Simulation summary

[r2SCAN+rVV10] copper magnesium telluride Cu₂MgTe₂ (R3̄m, rhombohedral): unit-cell volume (hexagonal axes, Z = 3) = 332.9 Å³
[PBEsol] niobium cobalt germanide Nb₃Co₄Ge₄ (Immm, orthorhombic): unit-cell volume (Z = 2) = 299.9 Å³, volume per atom = 13.63 Å³
[PBE+D3] foordite (tin niobate): unit-cell volume (36 atoms) = 470.9 Å³, volume per atom = 13.08 Å³
[r2SCAN] TiPdAs (P-62m): unit-cell volume (Z = 3) = 142.3 Å³
[LDA] silver gold technetium chloride AgAuTcCl₆ (R3, rhombohedral): unit-cell volume (hexagonal axes, Z = 3) = 554.1 Å³
[r2SCAN] Cu₂CdSiSeS₃ (P1, triclinic): unit-cell volume = 159.9 Å³, number of atoms in the cell = 8, volume per atom = 19.98 Å³
[PBEsol] Cs₂Na₂SeTe (P4mm, tetragonal): unit-cell volume = 213.8 Å³, number of formula units Z = 1
[r2SCAN] zirconium lead boride Zr₂Pb₂B (P3̄m1, trigonal): unit-cell volume = 111.9 Å³, number of atoms in the cell = 5, volume per atom = 22.38 Å³